Computed values

According to r2SCAN, Li2PdH2 in I4/mmm has a minimum Pd–H interatomic distance of 1.67 Å and a minimum Li–H interatomic distance of 1.97 Å. According to HSE06, PbZnSeTe in P3m1 has an electron band mass of 0.62 m_0. At the r2SCAN with HSE06 band edges level, the point defect V$_\text{O}$ in double perovskite Ba$_{2}$InTaO$_{6}$ (remark: further charges may be stable) shows an unpaired-spin count for q = +2 of 0.00, an unpaired-spin count for q = +1 of 1, an unpaired-spin count for q = 0 of 0.00, an unpaired-spin count for q = -1 of 1 and an unpaired-spin count for q = -2 of 2. At the r2SCAN shifted to the HSE06 gap+SOC level, Rb$_{4}$SrU$_{3}$S$_{12}$ in Im-3m shows a linear absorption coefficient (direct transitions, 589 nm) of 21 per μm and a η$_{max}$ of an ideal 0.5 μm thick solar cell (direct transitions only) of 30.1 %.